Computed values

With r2SCAN, we obtain for NbPd₁₂Cu₃ [P4/mmm] a permittivity at 633 nm (ε1) of -13 and a permittivity at 633 nm (ε2) of 22.

With r2SCAN, we obtain for CaPd₂PtB [P4/mmm] a permittivity at 633 nm (ε1) of -2.7 and a permittivity at 633 nm (ε2) of 27.

With r2SCAN, we obtain for Hf₃ZrAs₄ [P3m1] a permittivity at 633 nm (ε1) of -2.6 and a permittivity at 633 nm (ε2) of 18.

Calculations on CaRh₂Al₂ [P4/nmm] with r2SCAN yield a permittivity at 633 nm (ε1) of -8.5 and a permittivity at 633 nm (ε2) of 19.

Calculations on MgRh₂PdB [P4/mmm] with r2SCAN yield a permittivity at 633 nm (ε1) of -1.9 and a permittivity at 633 nm (ε2) of 25.

Calculations on Sc₂Co₃Zn [P6₃/mmc] with r2SCAN yield a permittivity at 633 nm (ε1) of -5.4 and a permittivity at 633 nm (ε2) of 25.

With r2SCAN, we obtain for Zr4Rh2N [Fd-3m] a permittivity at 633 nm (ε2) of 18.

Calculations on MgGaAl [P-6m2] with r2SCAN yield a permittivity at 633 nm (ε1) of -27 and a permittivity at 633 nm (ε2) of 34.

With r2SCAN, we obtain for Mg6AgGa2 [C2/m] a permittivity at 633 nm (ε1) of -28 and a permittivity at 633 nm (ε2) of 24.

Calculations on V₂Ni₉Sn [P4/mmm] with r2SCAN yield a permittivity at 633 nm (ε1) of -11 and a permittivity at 633 nm (ε2) of 38.

Calculations on LaRhAu₂ [C2/c] with r2SCAN yield a permittivity at 633 nm (ε1) of 3.4 and a permittivity at 633 nm (ε2) of 17.

With r2SCAN, we obtain for YScCTe [P3̄m1] a permittivity at 633 nm (ε1) of 10 and a permittivity at 633 nm (ε2) of 11.